Computed values

| compound | space group | theory | remark | incompressibility [GPa] |
|---|---|---|---|---|
| yttrium aluminum nitride (Y9Al3N2) | P-3m1, no. 164 | DFT-r2SCAN | - | 71 |
| Hf-Zr-Au compound HfZr4Au | P4/mmm, no. 123 | DFT-HSE06 | - | 106 |
| hafnium tantalum gallium nitride (HfTa3Ga2N2) | P3m1, no. 156 | SevenNet-0 (machine-learned potential) | doubtful: it relaxed to a cell whose proportions differ from the given one's by over 8% | 190 |
| CsLaCdTe3 | Cmcm | r²SCAN+rVV10 | - | 20 |
| Li-Ti-Bi compound Li11TiBi5 | Cm, no. 8 | DFT-r2SCAN | - | 29 |
| Ca-Ag-Al compound Ca3Ag2Al7 | R-3m, no. 166 | DFT-r2SCAN | - | 70 |
| LiH2F3 | Pnma, no. 62 | r²SCAN+rVV10 | - | 37 |
| HfPN | P4/nmm, no. 129 | DFT-PBEsol | - | 188 |